Calculations on HgSbP (P3m1) with r²SCAN+rVV10 yield a frequency of the highest phonon mode of 285 cm-1, an average phonon frequency of 122 cm-1, a Debye temperature Θ_D based on the mean phonon frequency ⟨ω⟩ of 235 K, a widest phononic band gap of 71 cm-1, a vibrational zero-point energy of 22.8 meV atom⁻¹ and a constant-volume specific heat capacity at 298 K of 0.203 J g⁻¹ K⁻¹.
With r²SCAN+U, we obtain for Sr₂V₃O₉ (#9) a frequency of the highest phonon mode of 979 cm-1, a highest zone-centre LO frequency of 976 cm-1, an average phonon frequency of 375 cm-1, a Debye temperature Θ_D based on the mean phonon frequency ⟨ω⟩ of 719 K, a widest phononic band gap of 220 cm-1 and a vibrational zero-point energy of 69.7 meV atom⁻¹.
With DFT-r2SCAN, we obtain for Be(OH)₂ (#19) a frequency of the highest phonon mode of 3621 cm-1, a highest zone-centre LO frequency of 3621 cm-1, an average phonon frequency of 1021 cm-1, a Debye temperature Θ_D based on the mean phonon frequency ⟨ω⟩ of 1958 K, a widest phononic band gap of 2273 cm-1 and a vibrational zero-point energy of 189.9 meV atom⁻¹.
Calculations on Zr₃Al₂ (#136) with DFT-r2SCAN yield a frequency of the highest phonon mode of 393 cm-1, an average phonon frequency of 194 cm-1, a Debye temperature Θ_D based on the mean phonon frequency ⟨ω⟩ of 371 K, a widest phononic band gap of 62 cm-1, a vibrational zero-point energy of 36.0 meV atom⁻¹ and a constant-volume specific heat capacity at 298 K of 0.350 J g⁻¹ K⁻¹.
With DFT-r2SCAN, we obtain for Ba2Pt3RuO12 (R-3m) (remark: has imaginary modes; may be too low, without LO-TO splitting) a frequency of the highest phonon mode of 832 cm-1.
Calculations on BaCa₂Se₃ (#164) with r²SCAN+rVV10 yield a frequency of the highest phonon mode of 249 cm-1, a highest zone-centre LO frequency of 249 cm-1, an average phonon frequency of 133 cm-1, a Debye temperature Θ_D based on the mean phonon frequency ⟨ω⟩ of 255 K, a widest phononic band gap of 0 cm-1 and a vibrational zero-point energy of 24.8 meV atom⁻¹.
Calculations on Ba₃Mg₂Cu₂P₄ (#164) with DFT-r2SCAN (remark: may be too low, without LO-TO splitting) yield a frequency of the highest phonon mode of 356 cm-1.
Calculations on Ca3SbP (Pmmn) with r²SCAN+rVV10 yield a frequency of the highest phonon mode of 317 cm-1, a highest zone-centre LO frequency of 317 cm-1, an average phonon frequency of 162 cm-1, a Debye temperature Θ_D based on the mean phonon frequency ⟨ω⟩ of 310 K, a widest phononic band gap of 0 cm-1 and a vibrational zero-point energy of 30.1 meV atom⁻¹.